DFT results

crystal, space group, theory, electron effective mass along the b axis [m0], electron effective mass along [001] [m0]
Na2SrVO(PO4)2, Pnma, r²SCAN+U, 8.1, 44